NiMgSi2 in P2_1/m
functional: DFT (r2SCAN)
electron phonon coupling lambda: 0.34
three lowest branches share of lambda: 29 %
superconducting temperature: 0.00 K
superconducting temperature anisotropic: 0.11 K
Sommerfeld coefficient with phonon enhancement: 3.6 mJ/(K² mol of formula units)
states of both spins at Fermi level: 0.28 per eV per atom

ZrCaGeO5 in P-1
functional: DFT (r2SCAN)
electrons per atom (filled shells, O 2p): 5.1
band centre from the valence band top (filled shells, O 2p): -1.92 eV

Y0.5La0.5ScO3/CaHfO3 heterojunction on a (001) Y0.5La0.5ScO3 substrate
functional: a dielectric-dependent hybrid+SOC
hole barrier from the first layer into the second: 0.398 eV
computed first layer's gap: 6.313 eV
computed second layer's gap: 6.684 eV

ZnSiN2 (zinc silicon nitride) in R3m, under 20 GPa pressure
functional: HSE06+D3(BJ)
computed band gap: 2.1 eV